DFT results

Crystal; Space group; Case; Functional; Result
Ba5Mn4Nd8O21; No. 87; -; r2SCAN+U; "electron density of states mass 2.3 m_e; effective density of conduction states at 300 K 9e+19 per cm³; distance to the next conduction band of its spin 0.30 eV; hole mass 18 m_e; hole density of states mass 14 m_e; effective density of valence states at 300 K 1.2e+21 per cm³"
AgCuAl2O4; P-6m2; interstitial H; r2SCAN with HSE06 band edges; "transition level above valence band (0/-1) 2.25 eV; transition level below conduction band (0/-1) 0.09 eV"
HfMnNb; No. 107; -; r2SCAN meta-GGA; mean interband ε2 from 800 to 2500 nm 28
CoCuNi; No. 107; -; OFR2; volume 10.7 Å³/atom
In2MgNi3; No. 191; -; r2SCAN meta-GGA; "unscreened plasma energy of free electrons 4.97 eV; least unscreened plasma energy over polarisations 3.33 eV; lowest plasmon 12.56 eV; plasmonic quality −ε1/ε2 at 633 nm 0.63; sunlight absorbed by an opaque piece 37 %; daylight through a 10 nm film 41 %"
C8H8ClNO6; P-1; -; r2SCAN+rVV10; "electron density of states mass 4.2 m_e; effective density of conduction states at 300 K 2.1e+20 per cm³; distance to the next conduction band 0.04 eV; hole mass 5.9 m_e; hole density of states mass 6.8 m_e; effective density of valence states at 300 K 4.5e+20 per cm³"
Hf7TiO16; P-1; -; r2SCAN meta-GGA; "energy above hull 16 meV/atom; cohesive energy 7.67 eV/atom; density 9.49 g/cm³; formation energy with spin-orbit coupling -3.722 eV/atom; cohesive energy with spin-orbit coupling 7.57 eV/atom"
ordered PbS0.4Se0.6; No. 139; biaxial ε∥ = +1.5%, (001) plane; DSH+SOC; theoretical smallest direct gap 0.264 eV